Cu2Te3 (Pmma) was studied in DFT (r2SCAN), where its conventional cell volume (Z = 2) equals 250.7 Å³.
Within DFT-PBEsol, BaSrHf2O6 (P4/mmm) is found to have a conventional cell volume of 140.5 Å³, a number of atoms in the cell of 10 and a volume per atom of 14.05 Å³.
Within DFT (r2SCAN), Nb$_{2}$Ga$_{7}$C (R$\bar{3}$m) is found to have a conventional cell volume (hexagonal axes) of 492.6 Å³ and a number of atoms in the cell of 30.
ScLiAlSn (Pmmm) was studied in hybrid DFT (HSE06), where its conventional cell volume (4 atoms) equals 76.03 Å³ and its volume per atom equals 19.01 Å³.
Within DFT (r2SCAN), Y$_{2}$RuZn$_{3}$ (P6$_{3}$/mmc) is found to have a conventional cell volume (12 atoms) of 217.9 Å³.
SrCaSn2TeS3 (Pm) was studied in vdW-DF2, where its conventional cell volume (8 atoms) equals 247.6 Å³.
Within hybrid DFT (HSE06), La2Pd2PNO2 (P4mm) (remark: doubtful: this method may have relaxed the cell to another structure than the given one) is found to have a conventional cell volume (8 atoms) of 139.1 Å³.
Within rev-vdW-DF2, B$_{6}$C$_{2}$F$_{12}$ (R$\bar{3}$) is found to have a conventional cell volume (hexagonal axes, Z = 3) of 757.8 Å³.
Within DFT (r2SCAN), K2TlGaSe6 (Cm) is found to have a conventional cell volume (20 atoms) of 591.9 Å³.
Within PET-OMat-S (machine-learned potential), TiMo$_{2}$Zr$_{6}$N$_{3}$ (C2/m) is found to have a conventional cell volume (Z = 2) of 403.1 Å³ and a volume per atom of 16.80 Å³.
Within EAM (force field), TiCoAgAl (I$\bar{4}$m2) is found to have a conventional cell volume of 125.4 Å³ and a number of atoms in the cell of 8.
Within hybrid DFT (HSE06), Mg$_{3}$Zn$_{2}$S$_{3}$Se$_{2}$ (Cm) is found to have a conventional cell volume (20 atoms) of 457.7 Å³ and a volume per atom of 22.89 Å³.
Na3W2O7 (P21/c) was studied in r²SCAN+rVV10, where its conventional cell volume equals 573.1 Å³, its number of atoms in the cell equals 48 and its volume per atom equals 11.94 Å³.
InAl$_{3}$N$_{4}$ (R3m) was studied in DFT-PBEsol, where its conventional cell volume (hexagonal axes) equals 279.5 Å³ and its number of atoms in the cell equals 24.
Cd$_{14}$SnTe$_{16}$ (I$\bar{4}$2m) was studied in r²SCAN+rVV10, where its conventional cell volume (Z = 2) equals 2158 Å³.
Within DFT (r2SCAN), SrSn$_{2}$Se$_{4}$ (Ama2) is found to have a conventional cell volume (Z = 4) of 854.6 Å³ and a volume per atom of 30.52 Å³.